Calculated properties

[PET-OMAD-S (machine-learned potential)] trigonal ordered Sn₀.₅Ge₀.₅O₂ (P321, trigonal): unit cell volume = 244.2 Å³, number of atoms in the cell = 12, volume per atom = 20.35 Å³
[r²SCAN] rhombohedral Fe₃Ni₂ (R3̄m, rhombohedral): conventional cell volume (hexagonal axes, Z = 3) = 171.6 Å³